Calculated properties

Formula  Space group  Case  Functional  Remark  Result  observed
Rb₂CuRhBr₆  P3̄m1, trigonal  -  r2SCAN+rVV10  -  computed band gap 0.48 eV  -
Mg₄HfAl₃B₄  P6̄m2, hexagonal  -  DFT (r2SCAN)  -  width of the hyperbolic range of photon energy 0.00 eV; chroma C* 5; lightness L* 93; redness a* -2; yellowness b* 4; least plasma energy over polarisations 3.76 eV  -
antifluorite lithium telluride  -  -  mBJ  -  hole mass (harmonic mean over directions) 0.586 m_e  -
MnFe₂Co₂  R3̄m, rhombohedral  -  DFT (r2SCAN)  -  energy of formation -0.14 eV per atom  -
Li3YN2  P-3m1  -  DD-r2SCANH with spin-orbit coupling  -  excess of the least direct gap over the band gap by DD-r2SCANH 0.47 eV  -
LiBeP  P6₃/mmc, hexagonal  -  hybrid DFT (HSE06)  -  electronic permittivity 8.44; lowest optical vibration at Γ 115 cm⁻¹; highest vibration at Γ, with the longitudinal shift 758 cm⁻¹  -
Ca₃Ir₄Sb₄  I4̄3m, cubic  -  DFT (r2SCAN)  -  density 8.86 g/cm³; cohesive energy 4.63 eV/atom; states at Fermi level 0.36 per eV per atom  -
NaH (sodium hydride)  P6₃/mmc, hexagonal  -  r2SCAN+rVV10  -  density 1.23 g/cm³; cohesive energy 1.99 eV/atom  NaH (Fm-3m): density = 1.364 g/cm³, cohesive energy = 1.98 eV per atom
BeAl₂VO₆  P2₁2₁2₁, orthorhombic  -  r2SCAN+U  the magnetic order is undecided  largest atomic moment 0.77 μB; magnetisation 0.13 T; lead of parallel spins over the best other order 0.0 meV per magnetic atom  -
Bi₂Sb₂S₃Te₃  Cm, monoclinic  2D sheet, 1 layer  PBE+D3(BJ)  -  cleavage energy 0.39 J/m²  -
AsCl₉  C2/c, monoclinic  -  r2SCAN+D4  -  density 2.13 g/cm³  -
InAl₂PAs₂  I4̄m2, tetragonal  -  DFT (LDA)  doubtful: it includes the strain energy of another functional's geometry  energy of formation -0.42 eV per atom  -
CaPdAs  P-62m  -  PET-OMAD  -  rise of pressure for each kelvin at fixed volume and 300 K by a learned potential 4.10 MPa/K  -
LiTi2V2O6  C2/m  -  DFT (r2SCAN)  -  volume 9.7 Å³ per atom  -
Cs2SnBr6  P-3m1  -  r2SCAN+rVV10  -  change of the mean refractive index with pressure 56.93 10⁻³ per GPa; largest stress-optic coefficient 36.3 per TPa; largest acousto-optic figure of merit for longitudinal sound 103.63 10⁻¹⁵ s³/kg; largest Brillouin figure n⁷p²/ρv 662.6 10⁻⁹ m² s/kg  -
CsSrTaO₄  Cmcm, orthorhombic  -  hybrid DFT (HSE06)  -  net moment 0.00 μB per atom  -
BaPt₂  Fd3̄m, cubic  -  DFT (r2SCAN)  -  density 13.74 g/cm³; cohesive energy 5.33 eV/atom; states at Fermi level 0.46 per eV per atom  -
ScGaN₂  P4̄m2, tetragonal  on the lattice of InGaN2  DFT-PBEsol  -  mean distance to the nearest neighbour 2.041 Å; mean distance from the Sc site to its 4 nearest neighbours 2.104 Å  -
Li₃NbO₄ (lithium orthoniobate)  Pmn2₁, orthorhombic  -  DFT (r2SCAN)  -  electronic permittivity by r2SCAN 3.03  -
ErOI  P4/nmm, tetragonal  -  r2SCAN+rVV10  4f moments left out  net moment 0.00 μB per atom  -
CdZnS₂  P6̄m2, hexagonal  started as Amm2  DFT (LDA)  -  volume 21.1 Å³ per atom  -
zinc-blende boron arsenide  -  -1.2% biaxial strain in the (001) plane  DFT (r2SCAN)  -  hole mass (harmonic mean over directions) 0.219 m_e; energy relative to the unstrained cell 4.498 meV/atom; mean in-plane stress, positive in tension -4.128 GPa  -
Mo₃BC  Cmcm, orthorhombic  -  DFT (r2SCAN)  -  density 8.90 g/cm³; energy above competing phases 20 meV/atom; cohesive energy 6.41 eV/atom; states at Fermi level 0.45 per eV per atom  -
Ag₂BeCl₆  C222, orthorhombic  -  r2SCAN+rVV10  -  density 3.64 g/cm³; states at Fermi level 0.246 per eV per atom  -